Simulation summary

ruthenium sesquisilicide (#60), substitutional boron impurity at the silicon site (B_Si), defect on 8d at 0.18, 0.06, 0.59, under the growth conditions where it forms most easily / r2SCAN with HSE06 band edges / formation energy with Fermi level in mid gap 1.01 eV
HfRhPdAu (Pmmm) / DFT-r2SCAN / states at Fermi level with spin-orbit coupling 0.10 per eV per atom
amorphous Co89Ta11 / DFT-r2SCAN (remark: a learned potential made the glass; some cells are partly ordered) / harmonic heat capacity (100 K) 0.198 J/(g K) / harmonic heat capacity (150 K) 0.261 J/(g K) / harmonic heat capacity (200 K) 0.292 J/(g K) / harmonic heat capacity (250 K) 0.309 J/(g K) / harmonic heat capacity (300 K) 0.320 J/(g K) / harmonic heat capacity (400 K) 0.330 J/(g K)
ScPt₄Al₃ (112̄0) (#166), 6.4 Å slab / DFT-PBEsol / density of states within about 0.2 eV of the Fermi level 0.420 states/eV per atom
C₈H₁₀BaN₄O₈ (#2) / r2SCAN+rVV10 / shear modulus 12.8 GPa / Young's modulus 34.2 GPa / Poisson ratio 0.34 / density 2.40 g/cm³ / hydrostatic bulk modulus 29.1 GPa / universal anisotropy index 9.9
Zr₂TaFe (#99) / DFT-r2SCAN / states at the Fermi level 0.83 per eV per atom
ScMnRh₂ (#225) / DFT-r2SCAN / mean Bader charge (Sc) 1.58 e / mean Bader charge (Mn) 0.69 e / mean Bader charge (Rh) -1.13 e
orthorhombic AgCNS / DFT-r2SCAN / longest distance from S to its first shell of neighbours 1.644 Å